{"compound": "Li2NbO3", "space_group": "C2/m", "method": "SevenNet-0 (machine-learned potential)", "cell volume V [Å³]": 240.5, "number of formula units Z": 4, "volume per atom [Å³]": 10.02}
{"compound": "As", "space_group": "Pm-3m", "method": "r2SCAN+rVV10", "unit-cell volume [Å³]": 19.72, "number of atoms in the cell": 1}
{"compound": "Be5ZnAs2Se3", "space_group": "Imm2", "method": "r2SCAN+rVV10", "conventional cell volume [Å³]": 370.9, "number of atoms in the cell": 22}
{"compound": "Fe3Al", "space_group": "Fm-3m", "method": "PBE", "unit cell volume [Å³]": 190.9, "number of formula units Z": 4}
{"compound": "NbBe12", "space_group": "I4/mmm", "method": "r2SCAN", "volume of the conventional unit cell (26 atoms) [Å³]": 225.2}
{"compound": "Na2BiInSe4", "space_group": "P2/m", "method": "PBEsol", "cell volume (8 atoms) [Å³]": 201.2}
{"compound": "SnSi", "space_group": "F-43m", "method": "AFQMC", "conventional cell volume [Å³]": 213.0, "number of formula units Z": 4, "volume per atom [Å³]": 26.63}
{"compound": "AgSn", "space_group": "I4/m", "method": "PBEsol", "unit cell volume (Z = 8) [Å³]": 349.6, "volume per atom [Å³]": 21.85}
{"compound": "MnRu2Te", "space_group": "Fm-3m", "method": "r2SCAN", "unit-cell volume [Å³]": 243.0, "number of formula units Z": 4}
{"compound": "Sr2Pd4InSn", "space_group": "P-3m1", "method": "r2SCAN", "cell volume (Z = 1) [Å³]": 191.4}
{"compound": "cubic Na2S", "method": "PBEsol", "unit cell volume [Å³]": 275.1, "number of atoms in the cell": 12, "volume per atom [Å³]": 22.92}
{"compound": "Cu2Al3", "space_group": "I4/mmm", "method": "r2SCAN", "volume of the conventional unit cell [Å³]": 137.8, "number of atoms in the cell": 10}
{"compound": "Sr3InGaSn2", "space_group": "Imm2", "method": "r2SCAN", "unit cell volume [Å³]": 456.2, "number of formula units Z": 2}
{"compound": "CrVO4-type GaPO4", "space_group": "Cmcm", "method": "HSE06", "unit cell volume (Z = 4) [Å³]": 249.8}
{"compound": "stannite Cu2HgSiTe4", "method": "PET-OMat-S (machine-learned potential)", "volume of the unit cell (16 atoms) [Å³]": 460.0, "volume per atom [Å³]": 28.75}
{"compound": "FeZn2Al3Ga3", "space_group": "P-62m", "method": "MACE-MPA-0 (machine-learned potential)", "unit cell volume (Z = 1) [Å³]": 136.2, "volume per atom [Å³]": 15.13}